Crystal  Space group  System  Theory  Remark  Result
brownmillerite-type GaMnSr2O5  -  neutral oxygen vacancy (VO), O-rich  r²SCAN  -  E_form 4.0 eV
wurtzite gallium(III) nitride  P63mc  manganese-for-gallium substitution neighboring a silicon-for-gallium substitution (MnGa–SiGa)  HSE06  -  binding energy of the complex (Mn_Ga• + Si_Ga• ⇌ (Mn_Ga–Si_Ga)••, > 0 is attractive) -0.26 eV; binding energy of the complex (Mn_Ga× + Si_Ga• ⇌ (Mn_Ga–Si_Ga)•, > 0 is attractive) 0.18 eV; binding energy of the complex (Mn_Ga′ + Si_Ga• ⇌ (Mn_Ga–Si_Ga)×, > 0 is attractive) 0.59 eV
Pt (001)/orthorhombic perovskite-structured CaZrO3 (001) interface  -  -  r2SCAN+rVV10  this method failed a lab check: a work of adhesion's change between two substrates  reversible work per unit area to separate the interface into two free surfaces 1.58 J/m^2; W_adh (upper limit 2 × metal surface energy) 1.58 J/m^2; Young contact angle θ_Y 112 deg
RhPtLi4O6  C2  -  r²SCAN  -  effective electron mass in the b direction 16 m0; m_e* along a 23 m0